First-principles data

Mg(PO$_2$F$_2$)$_2$·2H$_2$O (P-1, #2) by r2SCAN+rVV10 => cell volume (Z = 1) 179.2 Å³, volume per atom 10.54 Å³
Cs$_8$Au$_5$At (I-4, #82) by r2SCAN meta-GGA => cell volume (28 atoms) 1328 Å³
Cu$_{63}$Sb (Fm-3m, #225) by r2SCAN meta-GGA => cell volume 2975 Å³, number of formula units Z 4, volume per atom 11.62 Å³
Na$_2$AlH$_5$ (P4/mmm, #123) by PBEsol+D3(BJ) => cell volume (Z = 1) 90.10 Å³, volume per atom 11.26 Å³
Ba$_3$Ta$_2$O$_3$S$_4$ (P6$_3$, #173) by HSE06 hybrid DFT => cell volume 559.8 Å³, number of atoms in the cell 24
Zr$_3$SnO$_8$ (P-43m, #215) by HSE06 hybrid DFT => cell volume (12 atoms) 133.4 Å³, volume per atom 11.12 Å³
K$_2$CuSbSe$_4$ (I-4, #82) by HSE06 hybrid DFT => cell volume (16 atoms) 489.6 Å³, volume per atom 30.60 Å³
Cs$_2$Pb$_2$TeS$_2$ (C2/m, #12) by r2SCAN+rVV10 => cell volume (14 atoms) 577.1 Å³
PrNi$_5$ (P6/mmm, #191) by GGA-PBE => cell volume 85.68 Å³, number of formula units Z 1, volume per atom 14.28 Å³
α-Sn (Fd-3m, #227) by GGA-PBEsol => cell volume (8 atoms) 277.5 Å³
rhombohedral WS$_2$ by PET-OMat-S+D3(BJ) (machine-learned potential) => cell volume (hexagonal axes, 9 atoms) 158.6 Å³
LaYSc$_2$O$_6$ (Pmc2$_1$, #26) by r2SCAN meta-GGA => cell volume 255.6 Å³, number of atoms in the cell 20
Na5Ba2O (P-3m1) by r2SCAN+rVV10 => cell volume 291.5 Å³, number of formula units Z 1, volume per atom 36.44 Å³
GdPd$_3$Si$_2$ (Imma, #74) by r2SCAN meta-GGA => cell volume 400.8 Å³, number of formula units Z 4
In$_3$AlSbAs$_3$ (Pmm2, #25) by WC => cell volume (8 atoms) 226.9 Å³
Zn$_3$P$_2$S$_8$ (P-4n2, #118) by r2SCAN meta-GGA => cell volume 558.2 Å³, number of atoms in the cell 26, volume per atom 21.47 Å³